First-principles data

Crystal, Symmetry, System, Theory, Result
TiVO4, I-4m2, "double counting: following, kelvin: 600", PBEsol+DMFT at 600 K, "smaller of the magnetic-ion shares of the valence and conduction band edge states in DMFT, taken as 0 when no gap exists or a wide band sets it 0.0 %"
RaTi2OTe2, P4/mmm, "double counting: fixed, kelvin: 600", PBEsol+DMFT at 600 K with a fixed double counting, "smaller of the magnetic-ion shares of the valence and conduction band edge states in DMFT, taken as 0 when no gap exists or a wide band sets it 0.0 %"
CrCO3, C2/m, "double counting: following, kelvin: 600", PBEsol+DMFT at 600 K, "smaller of the magnetic-ion shares of the valence and conduction band edge states in DMFT, taken as 0 when no gap exists or a wide band sets it 69 %; mean persistent Cr moment (DMFT) 3.9 Bohr magnetons"
Co3B, Pnma, "double counting: fixed, kelvin: 600", PBEsol+DMFT at 600 K with a fixed double counting, "smaller of the magnetic-ion shares of the valence and conduction band edge states in DMFT, taken as 0 when no gap exists or a wide band sets it 0.0 %"
Th2MnAl4, Cmcm, "double counting: fixed, kelvin: 600", PBEsol+DMFT at 600 K with a fixed double counting, "smaller of the magnetic-ion shares of the valence and conduction band edge states in DMFT, taken as 0 when no gap exists or a wide band sets it 0.0 %"
Rb2HgNiF6, Fm-3m, "double counting: following, kelvin: 600", PBEsol+DMFT at 600 K, "smaller of the magnetic-ion shares of the valence and conduction band edge states in DMFT, taken as 0 when no gap exists or a wide band sets it 3 %"
KVCl3, P63/mmc, -, PBEsol+DMFT at 600 K, "smaller of the magnetic-ion shares of the valence and conduction band edge states in DMFT, taken as 0 when no gap exists or a wide band sets it 87 %"
YMn6GaGe5, P-6m2, "double counting: fixed, kelvin: 600", PBEsol+DMFT at 600 K with a fixed double counting, "smaller of the magnetic-ion shares of the valence and conduction band edge states in DMFT, taken as 0 when no gap exists or a wide band sets it 0.0 %"
Ta4MnB5, Cmcm, "double counting: fixed, kelvin: 600", PBEsol+DMFT at 600 K with a fixed double counting, "smaller of the magnetic-ion shares of the valence and conduction band edge states in DMFT, taken as 0 when no gap exists or a wide band sets it 0.0 %"
LaCu2O4, C2/c, "double counting: following, kelvin: 600", PBEsol+DMFT at 600 K, "smaller of the magnetic-ion shares of the valence and conduction band edge states in DMFT, taken as 0 when no gap exists or a wide band sets it 0.0 %"
Mn2GeO4, Imma, "double counting: following, kelvin: 600", PBEsol+DMFT at 600 K, "smaller of the magnetic-ion shares of the valence and conduction band edge states in DMFT, taken as 0 when no gap exists or a wide band sets it 0.0 %"
Mg3Co4Ge4, Immm, "double counting: fixed, kelvin: 600", PBEsol+DMFT at 600 K with a fixed double counting, "smaller of the magnetic-ion shares of the valence and conduction band edge states in DMFT, taken as 0 when no gap exists or a wide band sets it 0.0 %"
MgMnHg2, Fm-3m, "double counting: fixed, kelvin: 600", PBEsol+DMFT at 600 K with a fixed double counting, "smaller of the magnetic-ion shares of the valence and conduction band edge states in DMFT, taken as 0 when no gap exists or a wide band sets it 0.0 %"
Pt2CoGa, I4/mmm, "double counting: fixed, kelvin: 600", PBEsol+DMFT at 600 K with a fixed double counting, "smaller of the magnetic-ion shares of the valence and conduction band edge states in DMFT, taken as 0 when no gap exists or a wide band sets it 0.0 %; mean persistent Co moment (DMFT) 1.7 Bohr magnetons"
Li2CoO3, C2/m, "j: 0.3, double counting: following, kelvin: 600", PBEsol+DMFT at 600 K with J = 0.3 eV, "smaller of the magnetic-ion shares of the valence and conduction band edge states in DMFT, taken as 0 when no gap exists or a wide band sets it 0.0 %"
Ni2Te, P-3m1, "double counting: fixed, kelvin: 600", PBEsol+DMFT at 600 K with a fixed double counting, "smaller of the magnetic-ion shares of the valence and conduction band edge states in DMFT, taken as 0 when no gap exists or a wide band sets it 0.0 %"